Ce2LiK3S6 [C2/m, monoclinic] / r2SCAN+rVV10 / unit cell volume: 619.9 Å³ / number of atoms in the cell: 24
SiC [P-6m2, hexagonal] / DFT (PBEsol) / volume of the unit cell (Z = 1): 17.89 Å³
WCu4 [I4/m] / DFT (r2SCAN) / unit cell volume (10 atoms): 124.0 Å³ / volume per atom: 12.40 Å³
GeSi3 [P-4m2, tetragonal] / PET-OMAD-S (machine-learned potential) / volume of the unit cell: 82.39 Å³ / number of formula units Z: 1
LaLi2SiN3 [C2/m, monoclinic] / DFT (r2SCAN) / volume of the unit cell: 394.2 Å³ / number of atoms in the cell: 28
Zr3STe5 [P3m1, trigonal] / r2SCAN+D3(BJ) / cell volume (Z = 1): 265.0 Å³
ζ-V2O5 [C2/m, monoclinic] / DFT (r2SCAN) / unit cell volume (Z = 6): 523.7 Å³
In4N3Cl3 [Cm, monoclinic] / DFT (PBEsol) / unit cell volume (Z = 2): 411.8 Å³ / volume per atom: 20.59 Å³
NiAsP [P21/c] / DFT (r2SCAN) / volume of the conventional unit cell (12 atoms): 179.6 Å³
RbCsPo5 [Cm, monoclinic] / r2SCAN+rVV10 / volume of the conventional unit cell: 606.8 Å³ / number of atoms in the cell: 14
Be2ZnCdSe3Te [Pmm2] / SevenNet-l3i5 (machine-learned potential) / conventional cell volume (8 atoms): 185.7 Å³
AlMgTh [I4/mmm, tetragonal] / DFT (r2SCAN) / cell volume V: 303.6 Å³ / number of formula units Z: 4 / volume per atom: 25.30 Å³
Sn2In2O6IBr [Fmmm, orthorhombic] / DFT (PBE) / unit cell volume: 846.0 Å³ / number of formula units Z: 4
GaAlAs2 [F-43m, cubic] / PET-OMat-S (machine-learned potential) / conventional cell volume: 1515 Å³ / number of formula units Z: 16 / volume per atom: 23.68 Å³
Ni4ReMo [C2/m, monoclinic] / DFT (PBE) / cell volume V (Z = 2): 146.5 Å³
PdBa2 [R3m, rhombohedral] / r2SCAN+rVV10 / cell volume (hexagonal axes, Z = 12): 1616 Å³
TaW2Ti [Pm] / r2SCAN+SOC / unit cell volume (Z = 1): 65.84 Å³
VWMo2Se5Te3 [Pm, monoclinic] / rev-vdW-DF2 / cell volume V: 268.3 Å³ / number of formula units Z: 1
Sn2Au [Pbca, orthorhombic] / DFT (PBEsol) / cell volume V (Z = 8): 575.9 Å³
AlInCdO4 [R3m, rhombohedral] / RPBE / unit cell volume (hexagonal axes, 21 atoms): 276.2 Å³
stannite HgCu2SiTe4 / hybrid DFT (HSE06) / unit cell volume: 451.0 Å³ / number of atoms in the cell: 16
AlCoCuMn [F-43m, cubic] / SevenNet-0 (machine-learned potential) / volume of the conventional unit cell: 192.4 Å³ / number of atoms in the cell: 16 / volume per atom: 12.02 Å³
NaCO3 [R-3c] / DFT (LDA) / unit cell volume (hexagonal axes): 350.3 Å³ / number of atoms in the cell: 30
AlBN2 [P-4m2, tetragonal] / PET-MAD-S 1.6 (machine-learned potential) / unit-cell volume (Z = 2): 63.89 Å³
CuCs2AsBr6 [P4/mmm, tetragonal] / PET-MAD-S 1.6 (machine-learned potential) / unit cell volume (10 atoms): 309.4 Å³
AuTa2 [Fmmm, orthorhombic] / hybrid DFT (HSE06) / conventional cell volume (12 atoms): 210.8 Å³
YZr4N4 [C2/m] / DFT (r2SCAN) / unit cell volume: 251.8 Å³ / number of atoms in the cell: 18
PbSnTe2 [P4/nmm, tetragonal] / DFT (LDA) / unit cell volume: 249.6 Å³ / number of atoms in the cell: 8 / volume per atom: 31.20 Å³
PbSrBaCl6 [P-31c, trigonal] / r2SCAN+rVV10 / conventional cell volume (18 atoms): 611.6 Å³
SrCa2P2 [P-3m1] / DFT (LDA) / unit cell volume (Z = 1): 134.3 Å³ / volume per atom: 26.86 Å³
Sc3Na2RbSe6 [Cm, monoclinic] / HSE12 / unit cell volume: 602.2 Å³ / number of formula units Z: 2
Nb4Zr2C3P3 [C2/c, monoclinic] / DFT (r2SCAN) / conventional cell volume: 685.4 Å³ / number of atoms in the cell: 48